Computed values

Task: estimate the PET-MAD, harmonic, at constant volume, on a structure that the potential relaxed and DFT didn't result for Sr3BiO5 in Pm.
Answer: harmonic phonon heat capacity at 298 K calculated with a machine-learned potential 193.5 J/(mol K)

Q: What does a learned potential, harmonic, at constant volume, without any electrons' part, on a structure that the potential relaxed and DFT didn't give for Y2CrO6 in I-42m?
A: The harmonic phonon heat capacity at 298 K calculated with a machine-learned potential is 169.2 J/(mol K).

Task: estimate the PET-MAD, harmonic, at constant volume, on a structure that the potential relaxed and DFT didn't result for Sc4Mg3Ag3 in P4mm.
Answer: harmonic phonon heat capacity at 298 K calculated with a machine-learned potential 237 J/(mol K)

Task: estimate the PET-OMat, harmonic, at constant volume, on a structure that the potential relaxed and DFT didn't result for Cr2SiOSe4 in R3m.
Answer: harmonic phonon heat capacity at 298 K calculated with a machine-learned potential 173.6 J/(mol K)

Task: estimate the PET-MAD, harmonic, at constant volume, on a structure that the potential relaxed and DFT didn't result for SrCuSb2O5 in P-3.
Answer: harmonic phonon heat capacity at 298 K calculated with a machine-learned potential 174.6 J/(mol K)

Task: estimate the a learned potential, harmonic, at constant volume, on a structure that the potential relaxed and DFT didn't result for Ca9FeO10 in C2/m (element: Fe).
Answer: harmonic phonon heat capacity at 298 K calculated with a machine-learned potential 414 J/(mol K)

Task: estimate the PET-OMat, harmonic, at constant volume, on a structure that the potential relaxed and DFT didn't result for BaAu2NbS4 in Cm.
Answer: harmonic phonon heat capacity at 298 K calculated with a machine-learned potential 183.2 J/(mol K)

Q: What does a learned potential, harmonic, at constant volume, without any electrons' part, on a structure that the potential relaxed and DFT didn't give for Ni7SbAs2 in P6_3cm (element: Sb)?
A: The harmonic phonon heat capacity at 298 K calculated with a machine-learned potential is 234 J/(mol K).

Q: What does PET-OMat, harmonic, at constant volume, on a structure that the potential relaxed and DFT didn't give for Y2TiN2 in Cmm2?
A: The harmonic phonon heat capacity at 298 K calculated with a machine-learned potential is 105.0 J/(mol K).

Q: What does a learned potential, harmonic, at constant volume, without any electrons' part, on a structure that the potential relaxed and DFT didn't give for SrCaAlGeO6 in F-43m?
A: The harmonic phonon heat capacity at 298 K calculated with a machine-learned potential is 196 J/(mol K).

Task: estimate the PET-MAD, harmonic, at constant volume, on a structure that the potential relaxed and DFT didn't result for MgTaO in Cm.
Answer: harmonic phonon heat capacity at 298 K calculated with a machine-learned potential 60.9 J/(mol K)

Task: estimate the a learned potential, harmonic, at constant volume, on a structure that the potential relaxed and DFT didn't result for ordered Na0.5Li1.5BeF4 in Ima2 (element: Li).
Answer: harmonic phonon heat capacity at 298 K calculated with a machine-learned potential 133.0 J/(mol K)

Q: What does a learned potential, harmonic, at constant volume, without any electrons' part, on a structure that the potential relaxed and DFT didn't give for LaTi4Pd2 in Cmmm?
A: The harmonic phonon heat capacity at 298 K calculated with a machine-learned potential is 163.8 J/(mol K).

Task: estimate the a learned potential, harmonic, at constant volume, without any electrons' part, on a structure that the potential relaxed and DFT didn't result for Co3Be2Ge2 in R-3m.
Answer: harmonic phonon heat capacity at 298 K calculated with a machine-learned potential 149.1 J/(mol K)

Task: estimate the a learned potential, harmonic, at constant volume, without any electrons' part, on a structure that the potential relaxed and DFT didn't result for Ru7IrB16 in Imm2.
Answer: harmonic phonon heat capacity at 298 K calculated with a machine-learned potential 389 J/(mol K)

Q: What does a learned potential, harmonic, at constant volume, without any electrons' part, on a structure that the potential relaxed and DFT didn't give for TaTc in Pm-3m?
A: The harmonic phonon heat capacity at 298 K calculated with a machine-learned potential is 46.6 J/(mol K).